Calculated properties

1. Sr2Fe2O5 (Ima2): r2SCAN+U magnetic moment per formula unit 0.00 μB
2. Na5CoSeO2 (P4/mmm): HSE06 (remark: other calculations of this phase find no net moment) magnetic moment per formula unit 2.00 μB
3. TiCoGa₅ (P4/mmm): r2SCAN magnetic moment per formula unit 0.00 μB
4. BaMg₂AsN (Cmcm): r2SCAN magnetic moment per formula unit 0.00 μB
5. YMgAl4 (P63mc): r2SCAN magnetic moment per formula unit 0.00 μB
6. CsNaCu₆S₄ (C2/m): r2SCAN magnetic moment per formula unit 0.00 μB
7. scheelite-type strontium molybdate(VI): r2SCAN+rVV10 magnetic moment per formula unit 0.00 μB
8. MoP2 (P-6m2): r2SCAN magnetic moment per formula unit 0.00 μB
9. half-Heusler HoPtSb: r2SCAN (remark: 4f moments left out) magnetic moment per formula unit 0.00 μB
10. MnP-type palladium monosilicide: r2SCAN magnetic moment per formula unit 0.00 μB
11. cadmium dichloride (R3̄m): r2SCAN+rVV10 magnetic moment per formula unit 0.00 μB
12. A15 V3Sn (Pm-3n): revPBE magnetic moment per formula unit 0.00 μB
13. ZnMo₆S₈ (P1̄): r2SCAN magnetic moment per formula unit 0.00 μB
14. Sc₄MgAg (P4/mmm): r2SCAN magnetic moment per formula unit 2.7 μB
15. ZnRh2SnO6 (Cm): r2SCAN+rVV10 magnetic moment per formula unit 0.00 μB
16. Hg₂CrO₄ (I4/mmm): r2SCAN (remark: another spin order may be lower) magnetic moment per formula unit 1.46 μB
17. PaB₂C (Pmma): r2SCAN magnetic moment per formula unit 0.00 μB
18. MnAlF5 (Cmcm): PBE magnetic moment per formula unit 0.00 μB
19. Ti3SiO6 (P1): r2SCAN+U magnetic moment per formula unit 0.25 μB
20. CdCrO(PO₄) (C2/c): HSE06 magnetic moment per formula unit 0.00 μB
21. KTiHf2O6 (Amm2): PBEsol (remark: another spin order may be lower) magnetic moment per formula unit 1.0 μB
22. Sr₃CaSi₈ (R32): r2SCAN magnetic moment per formula unit 0.00 μB
23. YFe4Ga (F-43m): r2SCAN magnetic moment per formula unit 9.7 μB
24. Eu₂Au₃In₄ (P6̄2m): r2SCAN magnetic moment per formula unit 0.00 μB
25. Li₂CuSb (F4̄3m): r2SCAN+rVV10 magnetic moment per formula unit 0.00 μB
26. ZnMn2O4 (Imma): PBE magnetic moment per formula unit 2.00 μB
27. Sc₃Al₅O₁₂ (Ia3̄d): HSE06 magnetic moment per formula unit 0.00 μB
28. FeAlGe (I4mm): WC (remark: other calculations of this phase find no net moment) magnetic moment per formula unit 0.95 μB
29. Ta₃Ir₃Bi₂ (Cm): r2SCAN+rVV10 magnetic moment per formula unit 0.00 μB
30. MoSBr (F4̄3m): r2SCAN+rVV10 magnetic moment per formula unit 0.00 μB
31. BaSr₄U₃O₁₄ (Cmce): HSE06 magnetic moment per formula unit 0.00 μB
32. GdRh2 (Fd-3m): revPBE+D3 magnetic moment per formula unit 7.01 μB